{"compound": "Ca-Ni compound CaNi", "space_group": "P6_3/mmc", "method": "DFT-r2SCAN", "remark": "doubtful", "lowest zone-centre optic mode frequency (negative when imaginary) [cm⁻¹]": 30.55}
{"compound": "copper zinc arsenide (CuZnAs)", "space_group": "P6_3mc", "system": "+1.6% biaxial strain in the (11-20) plane", "method": "PET-MAD-S 1.6 (machine-learned potential)", "lowest zone-centre optic mode frequency (negative when imaginary) [cm⁻¹]": 33.16}
{"compound": "ordered SrMgSi0.5Ge0.5", "space_group": "P4mm", "system": "-2.25% uniaxial strain along [110], other dimensions held", "method": "DFT-PBEsol", "lowest zone-centre optic mode frequency (negative when imaginary) [cm⁻¹]": 95.49}
{"compound": "Nb-Ir-Pt compound Nb2IrPt5", "space_group": "I4/mmm", "system": "-3% uniaxial strain along [100]", "method": "DFT-PBEsol", "lowest zone-centre optic mode frequency (negative when imaginary) [cm⁻¹]": 67.90}
{"compound": "ordered Ga0.5Al0.5As0.75Sb0.25", "space_group": "C2", "method": "DFT-HSE06", "lowest zone-centre optic mode frequency (negative when imaginary) [cm⁻¹]": 81.55}
{"compound": "rubidium thallium chloride (Rb3TlCl4)", "space_group": "I4/mmm", "system": "+3% biaxial strain in the (100) plane, other dimensions held", "method": "DFT-PBEsol", "lowest zone-centre optic mode frequency (negative when imaginary) [cm⁻¹]": -41.72, "mean high-frequency relative permittivity": 2.774, "directionally averaged long-wavelength refractive index": 1.665}
{"compound": "Cu-Sn compound Cu3Sn", "space_group": "P6_3/mmc", "system": "+1.5% biaxial strain in the (11-20) plane", "method": "DFT-r2SCAN", "lowest zone-centre optic mode frequency (negative when imaginary) [cm⁻¹]": 86.67}
{"compound": "La-Sc-Pt-Zn compound LaScPt2Zn", "space_group": "I-4m2", "method": "DFT-r2SCAN", "lowest zone-centre optic mode frequency (negative when imaginary) [cm⁻¹]": 70.96}
{"compound": "silver zinc vanadium oxide (AgZnVO4)", "space_group": "I-4", "method": "HISS", "lowest zone-centre optic mode frequency (negative when imaginary) [cm⁻¹]": 67.21}
{"compound": "Mo-Ni-Al compound MoNi2Al", "space_group": "P4/mmm", "system": "+4.5% shear strain between [110] and [001]", "method": "DFT-r2SCAN", "lowest zone-centre optic mode frequency (negative when imaginary) [cm⁻¹]": 154.1}
{"compound": "Cu2NiSn", "space_group": "P4/mmm", "method": "DFT-PBEsol", "lowest zone-centre optic mode frequency (negative when imaginary) [cm⁻¹]": 123.6}
{"compound": "Ag2ZnSnS4", "space_group": "Pc", "method": "DFT-PBEsol", "lowest zone-centre optic mode frequency (negative when imaginary) [cm⁻¹]": 35.33}
{"compound": "BiMoN3", "space_group": "Cmcm", "system": "-3% biaxial strain in the (001) plane", "method": "HISS", "lowest zone-centre optic mode frequency (negative when imaginary) [cm⁻¹]": -70.29}
{"compound": "Cd4Zn2SeS3Te2", "space_group": "C2", "method": "DFT-r2SCAN", "lowest zone-centre optic mode frequency (negative when imaginary) [cm⁻¹]": 36.43}
{"compound": "ordered Si0.5Ge0.5", "space_group": "P3m1", "method": "DFT-r2SCAN", "lowest zone-centre optic mode frequency (negative when imaginary) [cm⁻¹]": 61.82}
{"compound": "francium gold copper selenide (FrAu2CuSe2)", "space_group": "C2/m", "method": "DFT-r2SCAN", "lowest zone-centre optic mode frequency (negative when imaginary) [cm⁻¹]": 34.80, "mean high-frequency relative permittivity": 5.304, "directionally averaged long-wavelength refractive index": 2.303}
{"compound": "NbF2Cl2", "space_group": "P2/c", "system": "at 4.5 GPa", "method": "r²SCAN+rVV10", "lowest zone-centre optic mode frequency (negative when imaginary) [cm⁻¹]": 66.77}
{"compound": "MnP-type nickel monosilicide", "method": "DFT-r2SCAN", "lowest zone-centre optic mode frequency (negative when imaginary) [cm⁻¹]": 160.4}
{"compound": "ordered SnSSe0.5Te0.5", "space_group": "P3m1", "method": "r²SCAN+rVV10", "lowest zone-centre optic mode frequency (negative when imaginary) [cm⁻¹]": 22.71}
{"compound": "NaAgMgSiTe4", "space_group": "I-4", "method": "PET-OMat-S (machine-learned potential)", "lowest zone-centre optic mode frequency (negative when imaginary) [cm⁻¹]": 23.21}
{"compound": "sodium chromium titanium sulfide (NaCrTiS4)", "space_group": "Cm", "system": "at 10 GPa", "method": "DFT-PBEsol", "lowest zone-centre optic mode frequency (negative when imaginary) [cm⁻¹]": 121.4}
{"compound": "CdMg2SSe2", "space_group": "Imm2", "method": "MACE-MPA-0 (machine-learned potential)", "lowest zone-centre optic mode frequency (negative when imaginary) [cm⁻¹]": 55.01}
{"compound": "La2RhPdGe4", "space_group": "Amm2", "method": "DFT-PBEsol", "lowest zone-centre optic mode frequency (negative when imaginary) [cm⁻¹]": 58.30}
{"compound": "barium lanthanum nitride (BaLaN)", "space_group": "P4/nmm", "method": "DFT-HSE06", "remark": "doubtful: differences from other cells or methods may come from unequal k-meshes, smearings or other settings", "lowest zone-centre optic mode frequency (negative when imaginary) [cm⁻¹]": 23.57}
{"compound": "Cu-Mo compound CuMo5", "space_group": "Cmmm", "method": "PET-OMat-S (machine-learned potential)", "lowest zone-centre optic mode frequency (negative when imaginary) [cm⁻¹]": 96.26}
{"compound": "Ti-Ta-Cr compound TiTaCr4", "space_group": "F-43m", "system": "+2% biaxial strain in the (110) plane, other dimensions held", "method": "DFT-r2SCAN", "lowest zone-centre optic mode frequency (negative when imaginary) [cm⁻¹]": 165.3}
{"compound": "SrAg2GeS4", "space_group": "Pmn2_1", "method": "SevenNet-l3i5 (machine-learned potential)", "lowest zone-centre optic mode frequency (negative when imaginary) [cm⁻¹]": 26.77}
{"compound": "CuAuZnPbSe4", "space_group": "I-4", "system": "on the lattice of CuAuZnGeSe4", "method": "DFT-PBEsol", "lowest zone-centre optic mode frequency (negative when imaginary) [cm⁻¹]": 11.47}
{"compound": "BaNb2O6 (barium metaniobate)", "space_group": "C2/m", "system": "-0.8% uniaxial strain along [001]", "method": "SevenNet-l3i5 (machine-learned potential)", "lowest zone-centre optic mode frequency (negative when imaginary) [cm⁻¹]": 78.73}
{"compound": "ordered SnS0.25Se0.75", "space_group": "R-3m", "system": "on the lattice of Pb4SSe3", "method": "DFT-r2SCAN", "lowest zone-centre optic mode frequency (negative when imaginary) [cm⁻¹]": -91.31}
{"compound": "sodium silver carbide (NaAgC2)", "space_group": "P4/mmm", "method": "DFT-PBEsol", "lowest zone-centre optic mode frequency (negative when imaginary) [cm⁻¹]": 92.13, "mean high-frequency relative permittivity": 4.227, "directionally averaged long-wavelength refractive index": 2.056}
{"compound": "Ca2AlTaO6", "space_group": "Fm-3m", "system": "on the lattice of Sr2AlTaO6", "method": "GAM", "lowest zone-centre optic mode frequency (negative when imaginary) [cm⁻¹]": -174.9}